DFT results

Within r2SCANh, TaAg₃Se₄ (P4̄3m, no. 215) is found to have a cell volume (8 atoms) of 243.8 Å³.
PdGeS₃ (C2/m, no. 12) was studied in rev-vdW-DF2, where its cell volume (20 atoms) equals 431.0 Å³.
Within PBE+rVV10L, ZrTiO₄ (zirconium titanate) (Pc, no. 7) is found to have a cell volume of 133.2 Å³ and a number of atoms in the cell of 12.
Within PET-MAD-S 1.6 (machine-learned potential), TlKH₂I₄ (I422, no. 97) is found to have a cell volume of 541.4 Å³, a number of formula units Z of 2 and a volume per atom of 33.84 Å³.